Simulation summary

[GGA-PBEsol] Ga₃AlPSb₃ in Cm: unit cell volume = 421.4 Å³, number of formula units Z = 2, volume per atom = 26.34 Å³
[PET-OMAD-S (machine-learned potential)] CaHN in I4mm: unit cell volume (Z = 2) = 68.58 Å³